First-principles data

formula & space group & method & result \\
\hline
tetragonal CoSr3O5 & I4/mcm, No. 140 & r2SCAN+U & CBM effective mass 49.00 m_0 \\
orthorhombic InSb2Te4 & Cmcm, No. 63 & r2SCAN+rVV10 & enthalpy of formation -0.1 eV per atom \\